| Formula | Space group | Functional | Remark | Result |
|---|---|---|---|---|
| Cs₂CuTlF₆ | No. 225 | DFT-PBEsol | doubtful | cell volume (Z = 4) 681.6 Å³; volume per atom 17.04 Å³ |
| YBi2O4Cl | P4/mmm | r²SCAN+rVV10 | - | cell volume (Z = 1) 131.4 Å³ |
| Na₃BO₃ | No. 36 | DFT-PBEsol | - | cell volume 336.3 Å³; number of formula units Z 4 |
| MoV₄ | No. 87 | DFT-r2SCAN | - | cell volume (Z = 2) 137.5 Å³ |
| ZnGa₂GeN₄ | No. 31 | DFT-r2SCAN | - | cell volume (Z = 2) 182.6 Å³; volume per atom 11.41 Å³ |
| BaSnO3 | R-3c | rigid-ion Morse (force field) | - | cell volume (hexagonal axes) 421.2 Å³; number of formula units Z 6 |
| BaAl2Hf2O8 | P-3 | DFT-r2SCAN | - | cell volume 227.9 Å³; number of atoms in the cell 13 |
| Ti₂TaNi₂PdGe₃ | No. 38 | DFT-PBEsol | - | cell volume 255.7 Å³; number of atoms in the cell 18 |
| CsCu₅AuP₂ | No. 123 | DFT-r2SCAN | - | cell volume (9 atoms) 169.7 Å³; volume per atom 18.85 Å³ |
| Cd₃Hg₃S₅Se | No. 156 | PET-OMAD-S (machine-learned potential) | - | cell volume 307.0 Å³; number of atoms in the cell 12 |
| Li₂MnTa₃O₈ | No. 160 | SevenNet-l3i5 (machine-learned potential) | - | cell volume (hexagonal axes, Z = 3) 499.1 Å³; volume per atom 11.88 Å³ |
| MgCd₃Se₄ | No. 12 | PET-MAD-S 1.6 (machine-learned potential) | - | cell volume 357.6 Å³; number of atoms in the cell 16 |
| ZnPSe₂S | No. 2 | rVV10 | - | cell volume (10 atoms) 225.7 Å³ |
| TiTlBr₆ | No. 148 | optB88-vdW | - | cell volume (hexagonal axes, 24 atoms) 733.5 Å³ |
| Fe₈Cd | No. 139 | DFT-PBEsol | - | cell volume (18 atoms) 217.3 Å³; volume per atom 12.07 Å³ |
| FrK₄Br₅ | No. 71 | r²SCAN+D3(BJ) | - | cell volume (20 atoms) 770.4 Å³; volume per atom 38.52 Å³ |
| Mn₆Pd₅Ni | No. 71 | DFT-r2SCAN | not the ground state | cell volume 351.2 Å³; number of formula units Z 2 |
| AgBiBr₄ | No. 166 | PBE+D3(BJ) | - | cell volume (hexagonal axes, 18 atoms) 517.0 Å³; volume per atom 28.72 Å³ |
| Cu₂ZrS₃ | No. 12 | DFT-PBEsol | - | cell volume (Z = 4) 433.2 Å³ |
| PbBr₂ | No. 147 | DFT-r2SCAN | - | cell volume (9 atoms) 329.7 Å³ |
| Pt₃Zn₂Ga | No. 65 | DFT-r2SCAN | - | cell volume 343.9 Å³; number of atoms in the cell 24 |
| SrCaSi | No. 131 | SevenNet-0 (machine-learned potential) | - | cell volume 201.1 Å³; number of atoms in the cell 6 |
| CaLaAgSeTe₂ | No. 63 | PET-OMat-S (machine-learned potential) | - | cell volume 712.1 Å³; number of atoms in the cell 24 |
| TiO₂(CO₂) | No. 2 | r²SCAN+rVV10 | - | cell volume (Z = 12) 958.3 Å³ |